Q: What does MACE-MPA-0 (machine-learned potential) give for DyCoAl2 [#63]?
A: The unit cell volume is 280.6 Å³, the number of formula units Z is 4 and the volume per atom is 17.54 Å³.

Q: What does BEEF-vdW give for LaRhNiSnSb [#129]?
A: The unit cell volume is 212.8 Å³ and the number of atoms in the cell is 10.

Task: estimate the SevenNet-l3i5+D3(BJ) (machine-learned potential) result for ordered Mg0.25Zn0.75Te [#8].
Answer: unit cell volume (16 atoms) 473.5 Å³

Q: What does r2SCAN+D4 give for Ga2AlB2P5 [#8]?
A: The unit cell volume (Z = 2) is 326.6 Å³.

Q: What does DFT-PBE give for ordered Ta0.5Nb0.5Ru [#139]?
A: The unit cell volume is 127.8 Å³ and the number of atoms in the cell is 8.

Q: What does PET-OMat-S (machine-learned potential) give for Mg3Zn3S4Se2 [#99]?
A: The unit cell volume is 220.1 Å³ and the number of formula units Z is 1.

Q: What does SevenNet-0 (machine-learned potential) give for Rb2BaIrO4 [P-4m2]?
A: The unit cell volume is 159.3 Å³ and the number of atoms in the cell is 8.

Q: What does DFT-r2SCAN give for Ca2CdZnSe4 [#42]?
A: The unit cell volume (32 atoms) is 968.3 Å³ and the volume per atom is 30.26 Å³.